Simulation summary

When monoclinic YAg$_3$Sc$_2$Te$_6$ (C2/m) is calculated with r²SCAN+rVV10, the electrons per atom (filled shells, Ag 4d) is 9.9, the band centre from the valence band top (filled shells, Ag 4d) is -4.02 eV, the electrons per atom (filled shells, Y 4d) is 1.9, the electrons per atom (filled shells, Sc 3d) is 1.6, the band centre from the valence band top (filled shells, Sc 3d) is -2.52 eV and the electrons per atom (filled shells, Te 5s) is 1.8.